DFT results

Task: estimate the DFT (r2SCAN) result for the 151Eu Mössbauer spectrum of K5Eu2Si4O13F [P21/m].
Answer: mean isomer shift against EuF3 2.2 mm/s